Simulation summary

| formula | symmetry | system | experiment | method | remark | result |
|---|---|---|---|---|---|---|
| Ir6RuTi | P4/mmm | - | - | DFT-r2SCAN | - | resistivity–mean free path product along the worst axis 7.80 ×10⁻¹⁶ Ω m² |
| Fe3OF5 | P1 | - | - | r2SCAN+U | - | energy above the hull (EAH) 37 meV atom⁻¹; ρ 4.35 g/cc |
| Ti4Ca4O11 | Pm | - | - | DFT-HSE06 | - | highest Ti on-site moment magnitude within atom-centered spheres 0.27 μB |
| Re5B6 | P6_3/mmc | - | - | DFT-r2SCAN | - | ρ 14.79 g/cc; ΔE vs. competing phases 28 meV atom⁻¹; cohesive energy 7.17 eV per atom; density of states at the Fermi energy 0.21 per eV per atom |
| amorphous Te19.4O63.9B16.7 | - | - | - | r2SCAN+rVV10 | a learned potential made the glass | minimum thermal conductivity at 300 K (Cahill-Pohl model) 0.71 W/mK; Cahill–Pohl κ_min in the high-temperature limit 0.75 W/mK; longitudinal elastic wave speed 3.59 km/s; transverse sound velocity 2.05 km/s |
| Ag4Ta2AsPO12 | P1 | - | - | SevenNet-l3i5 (machine-learned potential) | - | average volume per atom 14.9 A^3/atom |
| AlRhTiMg | F-43m | - | - | DFT-PBEsol | - | minimum optical phonon frequency ω_min at the Γ point (imaginary modes negative) 180.2 1/cm; direction-averaged optical dielectric constant 23.63; average lattice thermal conductivity at 300 K 10.92 W/mK; isotropic average of the lattice thermal conductivity tensor at 300 K in the absence of isotopic disorder 11.06 W/mK; n_avg (long-wavelength limit, mean over directions) 4.861; optical anisotropy Δn (ne − no) 0.000 |
| NiNbS2 | P2_1/c | - | - | r2SCAN+rVV10 | - | Ni 3d contribution to N(EF) in states per eV per Ni atom 0.18; Nb 4d contribution to N(EF) in states per eV per Nb atom 0.35; S 3p contribution to N(EF) in states per eV per S atom 0.053 |
| chalcopyrite-type BeSiP2 | - | hydrogen in an interstitial position (H_i), under the most favorable growth conditions for the defect | - | r2SCAN with HSE06 band edges | - | defect formation energy at mid-gap 1.87 eV |
| Li4Mn3SnO8 | C2/m | - | - | r2SCAN+U | - | energy above the hull (EAH) 48 meV atom⁻¹; ρ 4.66 g/cc; formation energy E_f calculated with spin–orbit coupling (SOC) -2.086 eV per atom |
| Fe3Pd12Cu | P4/mmm | - | - | DFT-r2SCAN | - | zz component of the Cu electric-field-gradient tensor in its principal axis system 0.43 ×10²¹ V/m²; Cu-site field-gradient asymmetry parameter 0.00; modulus of the copper nuclear quadrupole coupling e²Qq/h 2.26 MHz; Cu NQR frequency ν_NQR (highest line) 1.13 MHz |
| CrV12 | R-3m | - | - | r2SCAN+SOC | - | chromium orbital moment m_orb for S ∥ c -0.005 μB; chromium orbital moment m_orb for S ∥ a -0.003 μB |
| tetragonal ZnSnAs2(101)/tetragonal Ba2ZnN2(110) interface | - | - | - | r2SCAN+rVV10 | - | work of separation 0.91 J m⁻²; shortest nearest-neighbor distance across the interface 1.91 Å; interface dipole 2.26 eV |
| microcline AlKSi3O8 | - | - | static permittivity = 5.48 (microcline, at 1 MHz) | DFT-r2SCAN | - | static k value 5.2 |
| C12H19NNiSi | P-1 | - | - | r2SCAN+rVV10 | - | shear modulus G 5.8 GPa; Young's modulus 14.8 GPa; Poisson ratio (ν) 0.27; ρ 1.41 g/cc; incompressibility K 10.8 GPa; universal anisotropy index (5G_V/GR + KV/KR − 6) 1.2 |
| (100)-oriented NiNbP2 surface | Pnma | outermost layer P, subsurface P and NbNi | - | DFT-r2SCAN | - | mean tensile surface stress (τ11 + τ22)/2 2.3 N/m |
| Sn3PdY3 | C2/m | - | - | DFT-r2SCAN | - | elastic modulus c44 51.9 GPa; elastic modulus c55 34.9 GPa; elastic modulus c66 40.7 GPa; elastic modulus c15 -0.9 GPa; elastic modulus c25 3.8 GPa; elastic modulus c35 1.7 GPa |
| PtSe | P4_2/mmc | - | - | DFT-r2SCAN | - | energy above the hull (EAH) 17 meV atom⁻¹; cohesive energy 4.48 eV per atom; ρ 10.51 g/cc; formation energy E_f calculated with spin–orbit coupling (SOC) -0.342 eV per atom |
| sodium hexafluorostannate(IV) | P4_2/mnm | - | - | DFT-r2SCAN | - | zz component of the Na electric-field-gradient tensor in its principal axis system -0.47 ×10²¹ V/m²; Na-site field-gradient asymmetry parameter 0.94; modulus of the sodium nuclear quadrupole coupling e²Qq/h 1.17 MHz; Na NQR frequency ν_NQR (highest line) 0.665 MHz; zz component of the Sn electric-field-gradient tensor in its principal axis system -3.15 ×10²¹ V/m²; Sn-site field-gradient asymmetry parameter 0.99 |
| AlPtTi | P6_3/mmc | - | - | DFT-r2SCAN | without LO-TO splitting | maximum zone-center phonon frequency (no LO-TO splitting) 343 1/cm |
| Zn2Pt3Sc2 | C2/m | - | - | DFT-r2SCAN | - | modulus of the zinc nuclear quadrupole coupling e²Qq/h 19.7 MHz; Zn NQR frequency ν_NQR (highest line) 5.74 MHz |
| ordered GeTe0.25Se0.75 | Pmn2_1 | - | - | HSE06+SOC | - | thermoelectric power of the undoped crystal parallel to the a axis at 600 K 288 uV/K; thermoelectric power of the undoped crystal parallel to the a axis at 900 K 179 uV/K; Seebeck coefficient Sb of the undoped material at 600 K 447 uV/K; Seebeck coefficient Sb of the undoped material at 900 K 221 uV/K; undoped c-axis Seebeck coefficient at 600 K -341 uV/K; undoped c-axis Seebeck coefficient at 900 K -221 uV/K |
| SnAuLa | P6_3mc | - | - | DFT-r2SCAN | - | heat of formation -0.96 eV per atom |
| Fm-3m Ag(100) on F-43m ZrCoBi(100) | - | - | - | r2SCAN+rVV10 | - | shortest nearest-neighbor distance across the interface 2.48 Å; interface dipole 0.605 eV |